Calculations on AgZn$_2$AlTe$_4$ (silver zinc aluminum telluride) (I$\bar{4}$2m) with r2SCAN, Reuss's bound at 300 K yield a Reuss bulk modulus at 300 K by r2SCAN of 47.0 GPa.
Calculations on NiSeS (Imma) with r2SCAN+rVV10, Reuss's bound at 300 K yield a Reuss bulk modulus at 300 K by r2SCAN of 57.5 GPa.
With r2SCAN, Reuss's bound at 300 K, we obtain for Fe2SmGe2 (I4/mmm, tetragonal) a Reuss bulk modulus at 300 K by r2SCAN of 104.4 GPa.